Computed values

Task: estimate the rev-vdW-DF2 result for Bi1 Sb1 Se2 Te1 (R3m).
Answer: total spin moment 0.00 μB per formula unit

Task: estimate the BLYP result for α-manganese sulfide (Fm-3m) (remark: in its own antiferromagnetic order).
Answer: net moment per formula unit 0.00 μB

Task: estimate the GGA-PBEsol result for LaMnPS (P4/nmm) (remark: another spin order may be lower).
Answer: magnetic moment 1.67 μB per formula unit

Task: estimate the r²SCAN result for Mg3 S2 Se1 (Cc).
Answer: total magnetic moment 0.00 μB/formula unit